{"compound": "Ba3Ga8Sn3 intermetallic", "space_group": "C2/m", "method": "DFT-r2SCAN", "nearest-neighbour Ga–Ga distance [angstrom]": 2.71, "NN Ga–Sn separation [angstrom]": 2.81, "NN Ba–Ga separation [angstrom]": 3.32}